DFT results

compound	symmetry	system	functional	remark	result
Li<sub>3</sub>TaO<sub>4</sub>	P2/c, monoclinic	-	HSE06 hybrid DFT	-	lattice thermal conductivity along a at 300 K by the Boltzmann equation in HSE06 2.07 W/(m K); lattice thermal conductivity along b at 300 K by the Boltzmann equation in HSE06 2.39 W/(m K); lattice thermal conductivity along c at 300 K by the Boltzmann equation in HSE06 3.09 W/(m K); free path beyond which half of the heat is carried at 300 K by the Boltzmann equation in HSE06 26.4 nm; mean lattice thermal conductivity with one isotope of each element at 300 K by the Boltzmann equation in HSE06 2.54 W/(m K); share of the heat-carrying phonons' scattering that is by four-phonon collisions at 300 K by the Boltzmann equation in HSE06 8.6 %
interface of In<sub>0.4375</sub>Al<sub>0.1875</sub>Ga<sub>0.375</sub>P with In<sub>0.4375</sub>Ga<sub>0.5625</sub>As<sub>0.3125</sub>P<sub>0.6875</sub>, strained to GaAs (001)	-	-	HSE06 with spin–orbit coupling	-	electron barrier from the first layer into the second -0.266 eV; hole barrier from the first layer into the second -0.346 eV; calculated first layer's gap 2.177 eV; calculated second layer's gap 1.565 eV
Rb<sub>4</sub>AgAuBi<sub>2</sub>	C2/m, monoclinic	-	r²SCAN shifted to the HSE06 gap with spin–orbit coupling	-	refractive index at long wavelengths 2.83; electronic permittivity 7.99; refractive index at 589 nm 3.83; birefringence at long wavelengths 0.655; birefringence at 589 nm 1.907; onset of direct absorption at 1 per μm 1.63 eV
Y<sub>2</sub>ZrN<sub>3</sub>	P-3m1, trigonal	dilute-limit O incorporation	r2SCAN meta-GGA	-	heat of solution of O on N's site -6.44 eV; heat of solution of O on N's site at saturation 0.13 eV; change of volume by one atom of O on N's site -1.5 Å³
RbPO<sub>3</sub>	P2<sub>1</sub>/c, monoclinic	-	r2SCAN meta-GGA	-	hole mass (along b) 13 m_e; hole mass (at 8° from the normal to the bc plane) 14 m_e
diamond-cubic Ge	-	holes	HSE06 with spin–orbit coupling	-	highest power factor over relaxation time (300 K) 7.4 ×10¹⁰ W/(m K² s); highest power factor over relaxation time (600 K) 26 ×10¹⁰ W/(m K² s); highest power factor over relaxation time (900 K) 53 ×10¹⁰ W/(m K² s)
Cu<sub>6</sub>As<sub>4</sub>S<sub>9</sub>	P1, triclinic	As vacancy, site 1a at 0.26 0.75 1.0	r²SCAN with HSE06 band edges	further charges may be stable	transition level above valence band (+1/-1) 0.16 eV; transition level below conduction band (+1/-1) 0.95 eV; transition level above valence band (-1/-2) 0.47 eV; transition level below conduction band (-1/-2) 0.64 eV
Gd<sub>2</sub>MnIr<sub>4</sub>As<sub>3</sub>	P-4m2, tetragonal	-	MACE-MPA-0 (machine-learned potential)	-	lowest optical phonon at the zone centre (negative if imaginary) 48.29 cm⁻¹
MgSb2F8	C2/m	-	HSE06 hybrid DFT	-	calculated least direct gap 5.34 eV; calculated band gap with spin-orbit coupling 5.28 eV; calculated least direct gap with spin-orbit coupling 5.28 eV
MgZnO<sub>2</sub>	P-42<sub>1</sub>m, tetragonal	neutral Mg-on-Zn antisite defect (site 1 of 2), 32-atom cell	HSE06 hybrid DFT	-	mean outward shift of the defect site's first shell of neighbours -0.016 Å; largest shift of a host atom 0.022 Å
Pu<sub>2</sub>H<sub>2</sub>Br<sub>3</sub>Cl	P3m1, trigonal	-	r²SCAN+rVV10	-	nearest neighbours (Pu–H) 2.26 Å; nearest neighbours (Pu–Cl) 2.85 Å; nearest neighbours (H–Br) 2.97 Å; nearest neighbours (Pu–Br) 2.98 Å
Sc<sub>2</sub>O<sub>2</sub>Se	P-3m1, trigonal	-	r2SCAN meta-GGA	-	bulk modulus 137 GPa